- BaSrIrGe (No. 160): r²SCAN+rVV10 CIE L* 72, CIELAB a* (+ red, − green) -3, yellowness (b*) -1, CIELAB chroma 3
- Cd$_4$Sn$_2$SeTe$_5$ (No. 156): DFT (PBEsol) DOS within ~0.4 eV of E$_F$ 0.207 states/eV per atom
- ZrTiNi$_4$Si$_4$ (No. 65): DFT (PBEsol) DOS within ~0.4 eV of E$_F$ 0.659 states/eV per atom, Voigt–Reuss–Hill shear modulus 79.81 GPa, Hill Young's modulus E$_H$ 209.0 GPa, highest Γ-point phonon frequency of the simulation cell 525.0 cm^-1, excess enthalpy over a mechanical mixture of I4/mmm ZrNi$_2$Si$_2$ and I4/mmm TiNi$_2$Si$_2$ 9.338 meV per atom, Hill-averaged Poisson ratio 0.309
- Hg$_5$Ga$_2$Se$_8$ (No. 119), (100) facet: r²SCAN+rVV10 surface formation energy 0.37 J m-2
- 4H-carborundum, complex of a silicon antisite on the carbon site and a carbon vacancy defect: HSE06 hybrid DFT (remark: Si_C–v_C(-2) can rearrange into a lower defect; Si_C–v_C can rearrange into a lower defect) M$_{tot}$ (q = -2) 0 μB
- gallium(III) nitride (GaN), complex of nitrogen-site oxygen and a fluorine interstitial defect: HSE06 hybrid DFT (remark: O_N–F_i(+2) can rearrange into a lower defect) metastable (2+/1+) double donor level above the valence band 0.22 eV, metastable (2+/1+) double donor level below the conduction band 2.98 eV
- Mg2Pt3Zn (P-3m1): r2SCAN meta-GGA mean Mg Bader volume 4.9 Å^3, mean Pt Bader volume 23.0 Å^3, mean Zn Bader volume 10.8 Å^3
- ordered Ga$_{1.75}$Al$_{0.25}$O$_3$ (No. 2): r2SCAN meta-GGA upper limit of the phonon spectrum 813 cm^-1, highest zone-center longitudinal optical phonon frequency 805 cm^-1, phonon band center 406 cm^-1, first-moment Debye temperature 779 K, width of the widest forbidden frequency range between phonon bands 0 cm^-1, zero-point energy 75.6 meV per atom